{"formula": "rhombohedral Ga₄V₈BC₃", "sg": "R3m, no. 160", "case": "+1.6% biaxial strain in the (0001) plane", "xc": "r2SCAN", "unit-cell edge length a [Å]": 5.915, "cell length c [Å]": 19.25, "density ρ [g cm⁻³]": 6.261, "⟨d_NN⟩ [Å]": 2.195, "shortest Ga–neighbor distance in the first coordination shell [Å]": 2.689, "first-shell Ga bond distance (max.) [Å]": 3.191}